| formula | space group | case | theory | remark | surface energy σ [J m-2] |
|---|---|---|---|---|---|
| copper zinc aluminum sulfide (CuZn2AlS4) | No. 121 | (101) facet | r²SCAN | - | 0.64 |
| orthorhombic iron disilicide | - | (201) facet, no spin | r²SCAN | - | 2.34 |
| huntite-type yttrium gallium borate | - | (11-23) facet | r²SCAN | - | 1.16 |
| strontium manganese oxide (Sr7Mn4O12) | No. 14 | (011) facet, outermost layer a half-occupied layer of O, subsurface O | r2SCAN+U | - | 1.10 |
| nickel monosulfide (NiS) | No. 84 | (120) facet, no spin | r²SCAN | - | 0.84 |
| Li4MgZn3N4 | P-43m | (110) surface | r²SCAN | - | 1.26 |
| Sb2C4O5F12 | No. 15 | (20-1) facet | r2SCAN+D4 | - | 0.11 |
| cadmium(II) telluride (CdTe) | No. 62 | (001) facet, 7.7 Å film | r²SCAN | doubtful: the cells may differ in a second way, such as a distortion that only some of them made, so their differences needn't come from the stated change | 0.11 |
| Ta10Ga5GeC2 | Amm2 | (010) surface | r²SCAN | - | 2.39 |
| nickel beryllium silicide (Ni15BeSi24) | No. 156 | (10-12) facet, no spin | r²SCAN | - | 1.75 |
| strontium metatantalate (SrTa2O6) | No. 12 | (010) facet, outermost layer SrTa2O6, subsurface SrTa2O6 | r²SCAN | - | 1.02 |
| Mn3Fe4V6O24 | P-1 | (001) surface, ending in half a plane of O over Fe | r2SCAN+U | - | 0.59 |
| manganese iridium germanide (Mn4Ir3Ge) | No. 47 | (010) facet | r²SCAN | - | 2.08 |
| silver aluminium telluride (AgAlTe2) | No. 31 | (010) facet, 8.8 Å film | GGA-PBEsol | - | 0.20 |
| lithium rhodium germanide (LiRh3Ge6) | No. 164 | (10-11) facet | r²SCAN | - | 0.72 |
| lithium metaborate (LiBO2) | No. 4 | (001) facet | r²SCAN | - | 0.24 |
| Y3Rh2Sn intermetallic | No. 123 | (101) facet, 9.7 Å film | vdW-DF-cx | doubtful: it includes the strain energy of another functional's geometry | 1.60 |
| TaRh3 intermetallic | No. 194 | (0001) facet, 6.6 Å film | HISS | doubtful: it includes the strain energy of another functional's geometry | 2.69 |
| Cs2SnBr2F2 | No. 62 | (010) facet | r2SCAN+rVV10 | - | 0.14 |
| Cu2BeSiTe4 | No. 7 | (010) facet | r2SCAN+rVV10 | - | 0.41 |
| rubidium auride oxide (Rb3AuO) | No. 62 | (102) facet | r²SCAN | may be polar | 0.25 |
| indium aluminum antimonide (InAl4Sb5) | No. 44 | (152) facet | r2SCAN+rVV10 | - | 0.71 |
| Ca2Ir2InSn3 intermetallic | No. 8 | (010) facet, 4.3 Å film | HSE | doubtful: it includes the strain energy of another functional's geometry | 1.01 |
| CaGdCoNi3 | R3m | (10-17) surface | r²SCAN | - | 1.41 |